First-principles data

With r2SCAN+rVV10, we obtain for La2Ni2I in P-6m2 a 450 nm reflectance of 43 %, a 550 nm reflectance of 41 %, a 633 nm reflectance of 42 % and a 650 nm reflectance of 43 %.